Simulation summary

r²SCAN+D4 predicts that monoclinic LuLaS2F2 [C2/m, No. 12] (remark: doubtful: it includes the strain energy of another functional's geometry) has an energy of mixing from LaSF and LuSF in the P63/mmc structure of 25.01 meV/atom.
r²SCAN+rVV10 gives KLi2Cu3P2 [R-3m] (remark: doubtful: the gap is so narrow that the bands may be inverted) a mean electron effective mass of 0.08 electron masses.
GGA-PBEsol gives Heusler CuNi2Sb a volume of 13 Å³ per atom.
r²SCAN gives Sc6WSb2 [P-62m] a bulk modulus of 77 GPa.
r²SCAN+SOC gives monoclinic Ca6Te5Se [C2/m, No. 12] a undoped Seebeck coefficient (best conducting, 900 K) of -243 μV/K, a undoped Seebeck coefficient (second, 900 K) of -249 μV/K and a undoped Seebeck coefficient (third, 900 K) of -213 μV/K.
r²SCAN predicts that the (0 0 1) face of tetragonal Sn2Pu [I4_1/amd, No. 141] (Sn-terminated, with Pu beneath) has a moment within spheres of topmost atoms (Pu) of 5.24 μB.
HSE06, without spin-orbit coupling predicts that Ca4MgAl10C10 [R3m] has a calculated band gap in the photodiode of 0.97 eV.
HSE gives the niobium self-interstitial (Nb(i)) in monoclinic NbAlO4 a transition level above valence band (+5/+4) of 1.77 eV, a transition level below conduction band (+5/+4) of 3.35 eV, a transition level above valence band (+4/+3) of 2.33 eV, a transition level below conduction band (+4/+3) of 2.78 eV, a transition level above valence band (+3/+2) of 3.45 eV and a transition level below conduction band (+3/+2) of 1.67 eV.
r²SCAN predicts that Al2SbP [I-42d] has a formation energy of -0.5 eV per atom.
r²SCAN+U+rVV10 gives monoclinic MoICl3 [Cc, No. 9] a volume of 27 Å³ per atom.
r²SCAN gives monoclinic Al2Ba3N4 [C2/c, No. 15] a mean Bader charge (Ba) of 1.34 e, a mean Bader charge (Al) of 2.43 e and a mean Bader charge (N) of -2.22 e.
r²SCAN predicts that orthorhombic Ga3Au3La [Pmmn, No. 59] has an electrons per atom (filled shells, La 5d) of 2.1, a band centre from the Fermi level (filled shells, La 5d) of -2.95 eV, an electrons per atom (filled shells, La 4f) of 0.2, a band centre from the Fermi level (filled shells, La 4f) of -2.05 eV, an electrons per atom (filled shells, Au 5d) of 9.5 and a band centre from the Fermi level (filled shells, Au 5d) of -5.20 eV.
r²SCAN predicts that monoclinic SnAg3Sr3 [C2/m, No. 12] has a states at the Fermi level of 0.44 per eV per atom.
r²SCAN+rVV10 predicts that orthorhombic BiSbTe [Pnma, No. 62] has a states at the Fermi level of 0.019 per eV per atom.
rVV10 predicts that Ge2SSeTe2 [P3m1] has a density of states within about 0.2 eV of the Fermi level of 0.735 states/eV per atom.
r²SCAN+rVV10 predicts that triclinic C6H6N2O3 [P-1, No. 2] has a mean Bader charge (C) of 0.87 e, a mean Bader charge (H) of 0.18 e, a mean Bader charge (O) of -1.22 e and a mean Bader charge (N) of -1.32 e.